| Crystal | Space group | Functional | Conventional cell volume [Å³] | Number of atoms in the cell |
|---|---|---|---|---|
| Sr<sub>2</sub>Ca<sub>4</sub>SeTe<sub>5</sub> | C2/m | DFT (PBEsol) | 760.7 | 24 |